Calculated properties

formula; space group; functional; result
Na2CeScSe4; No. 10; r²SCAN+rVV10; "energy above the convex hull 31 meV atom⁻¹; cohesive energy per atom 4.57 eV per atom; ρ_calc 4.53 g/cm³"
BaY2WTe6; No. 11; DFT (r2SCAN); "ρ_calc 5.72 g/cm³; decomposition energy (negative if stable) 66 meV atom⁻¹; cohesive energy per atom 4.45 eV per atom; total DOS at the Fermi energy 0.12 per eV per atom"